Calculated properties

We ran r2SCAN+U on Cr1 Mo1 O7 V1 (space group #2) and found that its density is 3.70 g/cm³ and its energy above competing phases is -2 meV/atom.
We ran r2SCAN on Ba2 Gd1 K1 S4 (space group #121) and found that its density is 4.35 g/cm³, its energy above competing phases is 246 meV/atom and its cohesive energy is 4.64 eV/atom.
We ran r2SCAN on chromium(II,III) oxide (space group #141) and found that its density is 5.08 g/cm³ and its cohesive energy is 5.34 eV/atom.
When Hg2 K4 Li2 S5 (space group #42) is calculated with r2SCAN+rVV10, the density is 3.54 g/cm³ and the cohesive energy is 2.88 eV/atom.
We ran r2SCAN+U on B1 Fe1 Li2 O4 (space group #7) and found that its density is 3.29 g/cm³ and its energy above competing phases is 40 meV/atom.
We ran PBEsol on C1 N1 Na1 Se1 (space group #160) and found that its density is 2.462 g/cm³, its mean distance to the nearest neighbour is 1.691 Å, its lattice constant a is 4.207 Å, its lattice constant c is 16.90 Å and its mean distance from the Se site to its first shell of neighbours is 1.765 Å.
When LiNd2BiO6 (space group P21/c) is calculated with r2SCAN, the density is 7.50 g/cm³ and the energy above competing phases is 25 meV/atom.
We ran r2SCAN+rVV10 on I1 Na1 O2 Tl4 (space group #2) and found that its density is 7.78 g/cm³ and its cohesive energy is 3.01 eV/atom.